{"compound": "Ba2 O3 Sr1", "space_group": "No. 164", "system": "n-type carriers", "method": "HSE06 + spin-orbit coupling", "thermoelectric power at 900 K and a carrier density of 1e+18 cm⁻³ [μV/K]": -659, "thermoelectric power at 900 K and a carrier density of 1e+19 cm⁻³ [μV/K]": -461, "thermoelectric power at 900 K and a carrier density of 1e+20 cm⁻³ [μV/K]": -266, "thermoelectric power at 900 K and a carrier density of 1e+21 cm⁻³ [μV/K]": -99}
{"compound": "silver orthovanadate", "space_group": "No. 15", "system": "n-type carriers", "method": "r2SCAN + spin-orbit coupling", "remark": "The undoped crystal's own electrons and holes change the coefficient by 10 μV/K or more up to 10¹⁸ per cm³ at 900 K, and the second set's often at heavier doping and lower temperature too. Those values hang on the gap, and on giving electrons and holes the same relaxation time. r2SCAN usually makes a gap too narrow. HSE06 gives these bands a gap of 2.03 eV", "thermoelectric power at 900 K and a carrier density of 1e+18 cm⁻³ [μV/K]": -605, "thermoelectric power at 900 K and a carrier density of 1e+19 cm⁻³ [μV/K]": -517, "thermoelectric power at 900 K and a carrier density of 1e+20 cm⁻³ [μV/K]": -320, "thermoelectric power at 900 K and a carrier density of 1e+21 cm⁻³ [μV/K]": -128}
{"compound": "Ag1 As1 Ba1", "space_group": "No. 194", "system": "n-type carriers", "method": "HSE06 + spin-orbit coupling", "thermoelectric power at 900 K and a carrier density of 1e+18 cm⁻³ [μV/K]": -229, "thermoelectric power at 900 K and a carrier density of 1e+19 cm⁻³ [μV/K]": -492, "thermoelectric power at 900 K and a carrier density of 1e+20 cm⁻³ [μV/K]": -315, "thermoelectric power at 900 K and a carrier density of 1e+21 cm⁻³ [μV/K]": -152}
{"compound": "aluminum tantalate", "space_group": "No. 12", "system": "holes in the valence band", "method": "r2SCAN + spin-orbit coupling", "thermoelectric power at 900 K and a carrier density of 1e+18 cm⁻³ [μV/K]": 850, "thermoelectric power at 900 K and a carrier density of 1e+19 cm⁻³ [μV/K]": 652, "thermoelectric power at 900 K and a carrier density of 1e+20 cm⁻³ [μV/K]": 454, "thermoelectric power at 900 K and a carrier density of 1e+21 cm⁻³ [μV/K]": 259}
{"compound": "Se4 Si1 Zn2", "space_group": "No. 121", "system": "holes in the valence band", "method": "HSE06 + spin-orbit coupling", "thermoelectric power at 900 K and a carrier density of 1e+18 cm⁻³ [μV/K]": 801, "thermoelectric power at 900 K and a carrier density of 1e+19 cm⁻³ [μV/K]": 602, "thermoelectric power at 900 K and a carrier density of 1e+20 cm⁻³ [μV/K]": 404, "thermoelectric power at 900 K and a carrier density of 1e+21 cm⁻³ [μV/K]": 208}
{"compound": "Bi1 Cu1 O2", "space_group": "No. 11", "system": "holes in the valence band", "method": "HSE06 + spin-orbit coupling", "thermoelectric power at 900 K and a carrier density of 1e+18 cm⁻³ [μV/K]": 810, "thermoelectric power at 900 K and a carrier density of 1e+19 cm⁻³ [μV/K]": 612, "thermoelectric power at 900 K and a carrier density of 1e+20 cm⁻³ [μV/K]": 414, "thermoelectric power at 900 K and a carrier density of 1e+21 cm⁻³ [μV/K]": 221}
{"compound": "Ca1 O6 Te1 Zr1", "space_group": "No. 163", "system": "holes in the valence band", "method": "HSE06 + spin-orbit coupling", "remark": "The holes are so heavy that they may hop rather than move in bands, which the calculation assumes", "thermoelectric power at 900 K and a carrier density of 1e+18 cm⁻³ [μV/K]": 883, "thermoelectric power at 900 K and a carrier density of 1e+19 cm⁻³ [μV/K]": 684, "thermoelectric power at 900 K and a carrier density of 1e+20 cm⁻³ [μV/K]": 486, "thermoelectric power at 900 K and a carrier density of 1e+21 cm⁻³ [μV/K]": 286}
{"compound": "Ca3 Cr1 N4", "space_group": "No. 62", "system": "holes in the valence band", "method": "HSE06 + spin-orbit coupling", "thermoelectric power at 900 K and a carrier density of 1e+18 cm⁻³ [μV/K]": 721, "thermoelectric power at 900 K and a carrier density of 1e+19 cm⁻³ [μV/K]": 523, "thermoelectric power at 900 K and a carrier density of 1e+20 cm⁻³ [μV/K]": 326, "thermoelectric power at 900 K and a carrier density of 1e+21 cm⁻³ [μV/K]": 143}